DFT results

HgZnSeTe (R3m, rhombohedral) was studied in vdW-DF-cx, where its unit cell volume (hexagonal axes) equals 352.1 Å³ and its number of formula units Z equals 3.

MgV2S4 (C2/m, monoclinic) was studied in HISS (remark: doubtful: a missing or small moment may come from starting with too little spin, or none), where its unit cell volume equals 229.1 Å³ and its number of formula units Z equals 2.

Within PBE+D3(BJ), AlScO3 (P3m1, trigonal) is found to have a unit cell volume (5 atoms) of 55.72 Å³.

Ce7SnO16 (Fm-3m, cubic) was studied in r²SCAN, where its unit cell volume equals 1260 Å³, its number of atoms in the cell equals 96 and its volume per atom equals 13.12 Å³.

Within GGA-PBEsol, Ga3AlN4 (P3m1, trigonal) is found to have a unit cell volume of 178.4 Å³ and a number of formula units Z of 2.

YInGa2O6 (P-3m1) was studied in MACE-MPA-0 (machine-learned potential), where its unit cell volume (10 atoms) equals 123.9 Å³.

RhPd5 (Cmmm, orthorhombic) was studied in r²SCAN+SOC, where its unit cell volume (12 atoms) equals 176.7 Å³ and its volume per atom equals 14.72 Å³.

Within GGA-PBE, NdFeC2 (P4_1, tetragonal) is found to have a unit cell volume (Z = 4) of 210.6 Å³.

NaLu2TaO6 (R3, rhombohedral) was studied in r²SCAN+rVV10, where its unit cell volume (hexagonal axes) equals 381.3 Å³ and its number of formula units Z equals 3.

Within r²SCAN, V2Mn3Al (P-3m1) is found to have a unit cell volume of 81.30 Å³, a number of atoms in the cell of 6 and a volume per atom of 13.55 Å³.

Within r²SCAN, NaZn(CO3)(OH) (Pc, monoclinic) is found to have a unit cell volume (16 atoms) of 167.5 Å³.

Within r²SCAN+U, LaCrO3 (R-3c, rhombohedral) is found to have a unit cell volume (hexagonal axes) of 352.8 Å³ and a number of atoms in the cell of 30.